DFT results

With DFT-r2SCAN, we obtain for AgZn2InSe4 (space group I-42m) a hole effective mass (harmonic mean over directions) of 0.242 m₀.
Calculations on Au vacancy in Ba4AgAuO6 (space group Cmcm) (in the growth that favours it most) with r2SCAN with HSE06 band edges yield an E_f(q = -3, EF = E_VBM) of 6.61 eV.
Calculations on PdZn2Na3O6 (space group C2/m, monoclinic) with DFT-r2SCAN yield a total magnetic moment per atom of 0.1 μ_B/atom.
With r2SCAN+rVV10, we obtain for C12H10CuIN6 (space group P-1, triclinic) a Vzz(Cu) of 4.36 ×10²¹ V/m², an asymmetry parameter η of the Cu EFG tensor of 0.26, a magnitude of e²qQ/h at the Cu site of 23.2 MHz, a highest zero-field quadrupole resonance frequency of the Cu nuclei of 11.7 MHz, a Vzz(I) of 29.7 ×10²¹ V/m² and an asymmetry parameter η of the I EFG tensor of 0.47.
With r2SCAN with spin-orbit coupling in second variation, we obtain for Fe3Co4Ga (space group P4/mmm) a μ_orb of the most magnetic atom (r2SCAN) of 0.042 μ_B.
With DFT-r2SCAN, we obtain for Al2La6C (space group Fm-3m, cubic) a Vzz(La) of -0.81 ×10²¹ V/m², an asymmetry parameter η of the La EFG tensor of 0.00, a magnitude of e²qQ/h at the La site of 4.04 MHz, a highest zero-field quadrupole resonance frequency of the La nuclei of 0.865 MHz, a Vzz(Al) of 0.00 ×10²¹ V/m² and a Vzz(C) of 0.00 ×10²¹ V/m².
With DFT-r2SCAN, we obtain for a single silicon impurity atom in ε-Fe2N (remark: it replaces Fe; with a chemical potential of -0.04 eV for the replaced atom) an enthalpy of dissolution of the solute from its elemental form of 0.56 eV.
Calculations on Ca3Si2As4 (space group C2/c, monoclinic) (at T = 300 K) with DFT-r2SCAN yield a third-order force as a percentage of the second-order force for classical thermal displacements of 19, a % of heat-carrying phonon scattering from 4ph processes of 7 and an off-diagonal contribution to lattice thermal conductivity in percent of 5.
Experimentally, SrGeO3 (triclinic, P-1) has a density of 4.47 g/cm³ (direct density measurement). With DFT-r2SCAN, we obtain for SrGeO3 (space group P21/c, monoclinic) an energy above the hull (EAH) of 79 meV per atom, an atomization energy per atom of 5.28 eV per atom and a density of 4.40 g/cm^3.
Calculations on Cr2AcYO8 (space group F222, orthorhombic) with DFT-HSE06 yield a calculated energy gap of 2.1 eV.
Calculations on PdCr3P4 (space group Pm, monoclinic) with DFT-r2SCAN yield a bulk modulus B0 of 98 GPa.
With DFT-r2SCAN, we obtain for RuNi2Ta2Si (space group Cmcm, orthorhombic) a formation energy of -0.5 eV per atom.
With r2SCAN+U, we obtain for PtCoPr2O6 (space group P21/c, monoclinic) an oxygen 2p occupation number per atom of 4.9 and a centre of gravity of the occupied O 2p states with respect to the top of the valence band of -3.19 eV.
Calculations on the point defect V_Ba in Ba3AlB3O9 (space group R-3, rhombohedral) (under the most favorable growth conditions for the defect) with r2SCAN with HSE06 band edges yield an E_f(q = +3, EF = E_VBM) of 2.59 eV, an E_f(q = +1, EF = E_VBM) of 3.23 eV, an E_f(q = -1, EF = E_VBM) of 4.41 eV and an E_f(q = -2, EF = E_VBM) of 6.31 eV.
With HISS, we obtain for Zr2RuCo3 (space group R-3m) (remark: doubtful: the cells may be in different spin or electronic states, so their differences needn't come from the stated change) a V/N of 14 Å³ per atom.
With the study of adsorption in BEEF-vdW (on RPBE's structures), we obtain for the (100) facet of kingstonite (Rh3S4) (space group C2/m, monoclinic) a Bayesian error estimate σ for the adsorption energy of hydrogen (BEEF-vdW) of 0.07 eV, a Bayesian error estimate σ for the adsorption energy of sulfur (BEEF-vdW) of 0.17 eV and a BEEF-vdW error estimate for the adsorption energy of hydrogen relative to that of sulfur of 0.20 eV.
With DFT-r2SCAN, we obtain for Ga3Pt4IrLa2 (space group P-4m2, tetragonal) a CIE L* of 79, a CIELAB a* of 2, a CIELAB b* (+ yellow, − blue) of 8 and a C*ab of 9.
Calculations on Ta2FeBa3O9 (space group P-3m1, trigonal) (+3% (0001) biaxial strain) with DFT-HSE06 yield a calculated energy gap of 2.3 eV.
With DFT-r2SCAN, we obtain for Mg3BaGeN4 (space group Cm, monoclinic) a calculated energy gap of 2.0 eV.
With DFT-r2SCAN, we obtain for Fe5Ti6Ge (space group Immm, orthorhombic) an average Bader charge of Ti of 1.20 e, an average Bader charge of Fe of -1.16 e and an average Bader charge of Ge of -1.43 e.
Calculations on TaZr2Sc3N6 (space group C2/m, monoclinic) with DFT-r2SCAN yield a luminous transmittance of a 10 nm thick film of 78 %, a hyperbolic spectral bandwidth Δ(ħω) of 0.00 eV and an average imaginary part of the interband relative permittivity (800–2500 nm) of 13.
With r2SCAN with HSE06 band edges, we obtain for the point defect Ca_i in Mg2CaN2 (space group P-3m1, trigonal) (under the most favorable growth conditions for the defect) (remark: further charges may be stable) a formation energy ΔEf with the Fermi level at the center of the bandgap of 4.00 eV.
With r2SCAN+U+rVV10 shifted to the HSE06 gap, we obtain for MnTlSbI6 (space group P312, trigonal) a calculated optical absorption onset relative to Eg of 0.15 eV, a direct absorption onset at α = 10 μm⁻¹ of 2.94 eV, an optical absorption coefficient for vertical transitions at a wavelength of 589 nm of 0.00 per μm and an ideal solar cell efficiency for a 0.5 μm thick absorber with direct absorption only of 7.6 %.
Calculations on InScO3 (space group P63/mmc, hexagonal) with DFT-r2SCAN yield a vibrational Helmholtz free energy at 50 K of 64 meV per atom, a vibrational Helmholtz free energy at 100 K of 63 meV per atom, a vibrational Helmholtz free energy at 200 K of 54 meV per atom, a vibrational Helmholtz free energy at 298 K of 38 meV per atom, a vibrational Helmholtz free energy at 600 K of -48 meV per atom and a vibrational Helmholtz free energy at 1000 K of -218 meV per atom.